Compound & Symmetry & Method & Bulk modulus B [GPa] \\
\hline
AuY6Se3S2 & C2/m & DFT (r2SCAN) & 77 \\
SnTi4MgC2 & P-6m2 & DFT (r2SCAN) & 121 \\